Calculated properties

crystal; space group; functional; result
LaBiGeO5; Pbca, orthorhombic; r²SCAN; "V_zz(La) -5.88 ×10²¹ V/m²; EFG asymmetry parameter η at the La site 0.88; magnitude of C_Q(La) 29.3 MHz; highest nuclear quadrupole resonance frequency of lanthanum 5.76 MHz; V_zz(Bi) -53.7 ×10²¹ V/m²; EFG asymmetry parameter η at the Bi site 0.16"
NiCu3; C2/m, monoclinic; r²SCAN; "V_zz(Ni) 0.60 ×10²¹ V/m²; EFG asymmetry parameter η at the Ni site 0.64; magnitude of C_Q(Ni) 2.33 MHz; highest nuclear quadrupole resonance frequency of nickel 1.24 MHz"
Ca2Co2As2N; C2/m, monoclinic; r²SCAN; "V_zz(Ca) -1.00 ×10²¹ V/m²; EFG asymmetry parameter η at the Ca site 0.31; magnitude of C_Q(Ca) 0.989 MHz; highest nuclear quadrupole resonance frequency of calcium 0.210 MHz; V_zz(Co) 3.86 ×10²¹ V/m²; EFG asymmetry parameter η at the Co site 0.97"
Y4InSnN; Cmcm, orthorhombic; r²SCAN; "V_zz(In) -3.25 ×10²¹ V/m²; EFG asymmetry parameter η at the In site 0.00; magnitude of C_Q(In) 60.6 MHz; highest nuclear quadrupole resonance frequency of indium 10.1 MHz; V_zz(Sn) -5.42 ×10²¹ V/m²; EFG asymmetry parameter η at the Sn site 0.00"